Simulation summary

DFT-r2SCAN run on Pb3ZrF10 (#63) finished: bulk modulus = 78.2 GPa
r2SCAN+U run on Tl2NiO4 (#46) finished: Tl 6s orbital occupancy per atom = 0.8, normalized first moment of the occupied Tl 6s projected density of states about the VBM = -5.37 eV, Tl 6p orbital occupancy per atom = 0.7, normalized first moment of the occupied Tl 6p projected density of states about the VBM = -3.30 eV, Ni 3d orbital occupancy per atom = 8.1, normalized first moment of the occupied Ni 3d projected density of states about the VBM = -3.31 eV
r2SCAN+rVV10 run on C2H16N4O18P2U2 (#2) finished: V_zz at the U nucleus = 103 ×10²¹ V/m², η_Q(U) = 0.26, V_zz at the C nucleus = 3.87 ×10²¹ V/m², η_Q(C) = 0.36, V_zz at the P nucleus = -1.54 ×10²¹ V/m², η_Q(P) = 0.44
DFT-HSE06 run on BrF4·2HF (#7) finished: calculated minimum direct band gap = 2.68 eV
DFT-r2SCAN run on La3AuZn2 (#123) finished: mean atomic volume = 26.6 A^3/atom
r2SCAN+U run on BaTiF5 (C2/c) finished: mean atomic volume = 18.6 A^3/atom
DFT-r2SCAN run on Zr2Pd2Al (#127) finished: Zr 4d orbital occupancy per atom = 2.9, DOS-weighted average of E − E_F over occupied Zr 4d states = -2.45 eV, Pd 4d orbital occupancy per atom = 9.1, DOS-weighted average of E − E_F over occupied Pd 4d states = -4.08 eV, Al 3p orbital occupancy per atom = 2.4, DOS-weighted average of E − E_F over occupied Al 3p states = -2.51 eV
DFT-r2SCAN run on GdCu2Si2 (#139) finished: CIELAB lightness L* = 75, a* coordinate in CIELAB color space = 3, yellowness (b*) = -1, colour coordinate C* (CIELAB) = 3
DFT-r2SCAN run on Ag4InSb (#216) finished: ω_p = 5.50 eV, √⟨v_F²⟩ = 8.45 ×10⁵ m/s, product of electrical resistivity ρ and carrier mean free path λ = 15.2 ×10⁻¹⁶ Ω m²
r2SCAN+rVV10 run on Sn4Bi3 (#166) finished: ω_p = 7.00 eV, √⟨v_F²⟩ = 12.3 ×10⁵ m/s, product of electrical resistivity ρ and carrier mean free path λ = 13.1 ×10⁻¹⁶ Ω m², ω_p,min = 5.96 eV, maximum plasma energy ħω_p = 7.47 eV, best-axis ρλ = 11.8 ×10⁻¹⁶ Ω m²
HSE06+SOC run on Bi2TeSe2 (#160) finished: thermopower of the undoped material at 300 K assuming DOS-proportional scattering = -89 μV K⁻¹, thermopower of the undoped material at 600 K assuming DOS-proportional scattering = -79 μV K⁻¹, thermopower of the undoped material at 900 K assuming DOS-proportional scattering = -66 μV K⁻¹
DFT-r2SCAN run on Ni3Te4 (C2/m) finished: Im ε_inter at ħω = 3 eV = 9.4, Im ε_inter at ħω = 5 eV = 5.8